Computed values

Formula & Space group & Theory & Result \\
\hline
tetragonal Ge3Si11 & #119 & PET-OMat-S (machine-learned potential) & unit cell volume 588.7 Å³; number of atoms in the cell 28 \\
orthorhombic Cu3SF & #57 & r²SCAN+rVV10 & unit cell volume 527.2 Å³; number of atoms in the cell 40; volume per atom 13.18 Å³ \\